First-principles data

monoclinic SnV₂O₆ (C2/m) | r²SCAN | theoretical energy band gap 0.00 eV
Sc4BBr2Cl3 (C2/m) | r²SCAN | interband ε_2 at 0.5 eV 4.8 | interband ε_2 at 0.75 eV 0.62 | interband ε_2 at 1 eV 0.53 | interband ε_2 at 1.25 eV 0.79 | interband ε_2 at 1.5 eV 2.7 | interband ε_2 at 2 eV 7.7
rhombohedral Sn₃AsO₄F₃ (R3) | HSE06+BSE | binding energy E_bind of the lowest momentum-direct exciton 0.860 eV | lowest dipole-allowed exciton energy 3.862 eV | n(589 nm) with excitonic effects 2.102
tetragonal CrWMo₂Pt₈ (I4/mmm) | r²SCAN (remark: doubtful: the cell and its end members may not have kept one structure) | formation energy referenced to the P4/mmm phases of WMoPt₄ and CrMoPt₄ -37.89 meV atom⁻¹
Ta2NiS5 (Cmcm) | MS2 | V/N 21.0 A^3/atom
2H-tungsten disulphide, substitutional titanium on the tungsten site (Ti_W) | r²SCAN+rVV10, against HSE06's band edges | energy of the defect's acceptor level (E_VBM = 0) 0.34 eV | ionization energy of the deepest defect level, measured from the nearer band edge 0.73 eV
bilayer with PtS₂ on top of PtSSe | r²SCAN+rVV10 with HSE06 band edges | barrier height for electrons going from PtSSe to PtS₂ -0.290 eV
P3121 GaPO4(0001) on R-3c Ga2O3(0001) | r²SCAN+rVV10 with HSE06 band edges | barrier height for holes going from GaPO₄ to Ga₂O₃ -0.809 eV | barrier height for electrons going from Ga₂O₃ to GaPO₄ 1.27 eV
orthorhombic ScAm₂TaO₇ (Imma) | r²SCAN shifted to the HSE06 gap | long-wavelength limit of the optical refractive index n_∞ 2.15 | electronic contribution to the dielectric constant 4.60 | index of refraction at 589 nm 2.24 | Δn(λ → ∞) 0.075 | Δn(589 nm) 0.104 | E_onset (direct absorption, α = 1/μm) 2.75 eV
YMgO (Cmce) | r²SCAN | spectral width of the hyperbolic regime 1.29 eV | mean imaginary dielectric constant ε₂ due to interband transitions at wavelengths of 800 to 2500 nm 43
orthorhombic KNiVO₄·H₂O (Pmn2₁) | r²SCAN+U | formation enthalpy -1.79 eV/atom
trigonal Ge₂SnS₂Te (P3m1) | PET-OMAD-S (machine-learned potential) | lowest zone-center optical phonon frequency (negative if imaginary) 48.85 cm^-1